compound  space group  theory  result
CaMnAl4  Pmma  DFT-r2SCAN  unit cell volume 219.6 Å³; number of atoms in the cell 12
In6Te3SeS2  P1, no. 1  HSE06+D3(BJ)  unit cell volume 323.3 Å³; number of formula units Z 1; volume per atom 26.94 Å³
Na4Si3Ge  Pmm2, no. 25  DFT-PBEsol  unit cell volume 188.7 Å³; number of atoms in the cell 8; volume per atom 23.59 Å³
LiCu7O4  P2/m  WC  unit cell volume 149.0 Å³; number of atoms in the cell 12; volume per atom 12.42 Å³